Ta3Mo in I4/mmm, tetragonal, neutral tantalum antisite on the molybdenum site, simulation box of 32 atoms; HSE06 hybrid DFT; electronic DOS in a window of about ±0.4 eV centered on the Fermi energy: 0.897 states/eV per atom
Sr3Pd7Cu2 in R-3m, rhombohedral; r2SCAN meta-GGA; second-order elastic constant C11: 154 GPa; second-order elastic constant C12: 76.7 GPa; second-order elastic constant C13: 68.4 GPa; second-order elastic constant C33: 165 GPa; second-order elastic constant C44: 35.5 GPa; second-order elastic constant C14: 9.3 GPa
Au5Ni4 in C2/m, monoclinic; PET-OMat-S (machine-learned potential); lowest optical-branch frequency at the BZ center (negative for an imaginary mode): 52.80 cm⁻¹
Cu2RhO2(SeO4) in C2/c, monoclinic; r2SCAN+U; density of states at the Fermi level: 0.41 per eV per atom
Zr2AuZn in P4mm, tetragonal; AM05; formation enthalpy: -0.4 eV per atom
ZrP2S6 in P42/m, at 300 K; r2SCAN meta-GGA; phonon thermal conductivity (κ_ph): 1.9 W/mK; lattice thermal conductivity κ_pure of isotopically pure material: 1.9 W/mK; lattice thermal conductivity including grain-boundary scattering (100 nm grains): 1.3 W/mK; thermal diffusivity of the lattice: 1.3 mm²/s; isochoric volumetric heat capacity: 1.42 MJ/(m³ K); heat-capacity-weighted anharmonic phonon linewidth as a percentage of frequency: 2.4
FrKCl2 in R-3m; revPBE0+SOC; calculated bandgap energy: 6.7 eV
Cs3PbIn3Br8 in R-3m, rhombohedral; r2SCAN+rVV10 shifted to the HSE06 gap; refractive index in the long-wavelength limit: 1.91; electronic contribution to the dielectric constant: 3.64; n(589 nm): 1.98; long-wavelength refractive-index anisotropy: 0.014; birefringence (λ = 589 nm): 0.016; Abbe value: 16
Rb2Hf5TaN9 in Cm, monoclinic; r2SCAN meta-GGA; net magnetization: 0.0 Bohr magnetons per atom
amorphous Si38O34.1N27.9; r2SCAN+rVV10 (remark: a learned potential made the glass); mean Born charge of N: -2.16 e; mean Born charge of O: -1.79 e; mean Born charge of Si: 3.20 e
Fr4PuO5 in I4, tetragonal; r2SCAN+rVV10; n-type DOS effective mass: 20 m₀; N_c at 300 K: 2.2e+21 cm⁻³; energy of the next same-spin conduction band above the lowest conduction band: 0.10 eV; density of states effective mass of holes: 22 m₀; effective density of states for holes at T = 300 K: 2.5e+21 cm⁻³; energy offset ΔE to the next same-spin valence band: 0.75 eV
HoSeH in P-6m2, hexagonal; DFT (PBEsol) (remark: not the ground state); formation enthalpy: -1.4 eV per atom
BaPuV2O8 in C2/m, monoclinic; r2SCAN meta-GGA; E_hull: 26 meV atom⁻¹; cohesive energy per atom: 6.11 eV per atom; density: 4.95 g cm⁻³; ΔH_f (incl. SOC): -3.017 eV per atom
SrNb in P2_1/c, monoclinic; r2SCAN meta-GGA (remark: the magnetic order is undecided); net magnetization: 0.0 Bohr magnetons per atom
Rb2PtC2 in P-3m1; r2SCAN meta-GGA; E_hull: 0.0 meV atom⁻¹; cohesive energy per atom: 4.64 eV per atom; density: 4.93 g cm⁻³; ΔH_f (incl. SOC): -0.138 eV per atom
Au4SnP10 in R3m, rhombohedral; r2SCAN meta-GGA; CIELAB lightness L*: 73; a* value: -1; b* value: 0.00; C* (CIELAB color): 1
SrLaNi2Ge4 in Amm2; r2SCAN meta-GGA; second-order elastic constant C11: 163 GPa; second-order elastic constant C12: 45.3 GPa; second-order elastic constant C13: 71.6 GPa; second-order elastic constant C22: 135 GPa; second-order elastic constant C23: 60.2 GPa; second-order elastic constant C33: 153 GPa
Ca2InBiSb in P2_1/m, monoclinic; r2SCAN+rVV10; average imaginary part of the interband relative permittivity (800–2500 nm): 16
Ti3NbMn2 in P4/mmm, tetragonal; r2SCAN meta-GGA; Curie temperature: 485 K; mean-field transition temperature T_MF: 672 K; paramagnetic Curie–Weiss temperature: 672 K
HfO2 in Pca21, Sc on Hf's site next to Ti on Hf's site; r2SCAN meta-GGA (remark: the host may rearrange around Sc_Hf–Ti_Hf(+1); the host may rearrange around Sc_Hf–Ti_Hf(+2)); transition level ε(2+/+) measured from the VBM: -0.24 eV
La2HfO5 in Pnma, orthorhombic; r2SCAN meta-GGA; lattice thermal conductivity along the most conductive direction at 300 K (BTE, r2SCAN): 8.69 W/mK
Mg8Pd2Au in Immm, orthorhombic; r2SCAN meta-GGA; ⟨q_Bader⟩(Mg): 1.45 e; ⟨q_Bader⟩(Pd): -3.86 e; ⟨q_Bader⟩(Au): -3.88 e
BaPtGaSn2 in I4mm, tetragonal; r2SCAN meta-GGA; calculated E_g (with SOC): 0.00 eV
CoCuSn2 in P-6m2, (11-20) surface, 6.0 Å film; HSE12s; net magnetization: 0.5 Bohr magnetons per atom
MnFe3Al4 in P4/mmm, tetragonal, double counting: fixed, kelvin: 600; r2SCAN+DMFT at 600 K with a fixed double counting; percentage of magnetic-ion-derived states at the poorer edge of the DMFT gap E_g, reported as 0 if E_g is zero or set by a wide band: 0.00 %
Sn2Si5 in C2/m; DFT (PBEsol); shear modulus (VRH average): 45.14 GPa; aggregate Young's modulus Y (VRH): 112.0 GPa; isotropic Poisson ratio (VRH): 0.241; Vickers hardness (empirical model): 6.816 GPa; longitudinal sound speed in the polycrystalline material: 5.911 km s⁻¹; S-wave velocity of the polycrystalline material: 3.453 km s⁻¹
NaCuZrS3 in Cmcm, orthorhombic, copper antisite on the sodium site, at the defect's most favorable μ limit; r2SCAN with HSE06 band edges; energy of defect formation with the Fermi level at the gap centre: 0.17 eV
C12H19NO4 in P2_1, monoclinic; HSE06 hybrid DFT; calculated bandgap energy: 5.4 eV
Ca4Pt3Ag in Pmm2; r2SCAN meta-GGA; Ca 3d contribution to N(E_F) in states per eV per Ca atom: 0.17; Pt 5d contribution to N(E_F) in states per eV per Pt atom: 0.088; Ag 4d contribution to N(E_F) in states per eV per Ag atom: 0.014
InGaAl4N5As in Cm; HISS (remark: doubtful); calculated bandgap energy: 0.5 eV
K2ZnTe2 in Ibam, orthorhombic, CB electrons; HSE06 with spin–orbit coupling; (S²σ/τ)_max at T = 300 K subject to abs(S) ≥ 100 μV/K: 5.4 ×10¹⁰ W/(m K² s); (S²σ/τ)_max at T = 600 K subject to abs(S) ≥ 100 μV/K: 20 ×10¹⁰ W/(m K² s)
CdBeS2 in I-42d, tetragonal; r2SCAN meta-GGA; phonon frequency ω of the mode with the highest Raman intensity: 301 cm⁻¹; percentage contribution of the strongest mode to the total integrated Raman intensity: 50; Raman efficiency (strongest line): 440 ×10⁻⁹ per cm per sr; Raman scattering efficiency dS/dΩ summed over all modes: 880 ×10⁻⁹ per cm per sr; average ion-clamped dielectric constant: 5.37